Calculated properties

Pb₅S₄Se (No. 139)
functional: DFT (r2SCAN)
unit cell volume: 540.2 Å³
number of formula units Z: 2

CoNi₂ (No. 164)
functional: MACE-MPA-0 (machine-learned potential)
unit cell volume: 32.90 Å³
number of formula units Z: 1
volume per atom: 10.97 Å³

YSc₂Ga₃N₆ (No. 12)
functional: PET-OMAD-S (machine-learned potential)
unit cell volume (Z = 2): 268.2 Å³

Mg₃Rh₂Zn₄ (No. 12)
functional: DFT (r2SCAN)
unit cell volume (Z = 2): 267.5 Å³

Sr₂Sn₄SbAs₃ (No. 8)
functional: hybrid DFT (HSE06)
unit cell volume (20 atoms): 582.7 Å³
volume per atom: 29.13 Å³

KNa₂Au₃AsP (No. 160)
functional: PET-OMAD-S+D3(BJ) (machine-learned potential)
unit cell volume (hexagonal axes): 516.5 Å³
number of formula units Z: 3
volume per atom: 21.52 Å³

LaPdCuSi₂ (No. 119)
functional: DFT (r2SCAN)
unit cell volume (Z = 2): 177.3 Å³

BaZnIn (No. 12)
functional: DFT (r2SCAN)
unit cell volume (12 atoms): 353.4 Å³
volume per atom: 29.45 Å³

EuSbO2I (Cmcm)
functional: DFT (r2SCAN)
unit cell volume (20 atoms): 437.6 Å³

HfOClF (P42/mmc)
functional: DFT (r2SCAN)
unit cell volume (Z = 2): 163.5 Å³

Ga₂C₂ON₄ (No. 148)
functional: r²SCAN+rVV10
unit cell volume (hexagonal axes, 162 atoms): 1725 Å³

Ti₄Fe₅Al (No. 123)
functional: DFT (r2SCAN)
unit cell volume: 124.3 Å³
number of atoms in the cell: 10

ZrNi₃GeSi₃ (No. 6)
functional: DFT (r2SCAN)
unit cell volume (Z = 1): 112.2 Å³

TaRuNiCu (No. 47)
functional: DFT (LDA)
unit cell volume: 51.03 Å³
number of atoms in the cell: 4

Cs3Tl2Br9 (P-3m1)
functional: r²SCAN+rVV10
unit cell volume: 492.0 Å³
number of formula units Z: 1

Cu₂SnSTeSe (No. 4)
functional: PET-MAD-S 1.6 (machine-learned potential)
unit cell volume (Z = 2): 286.6 Å³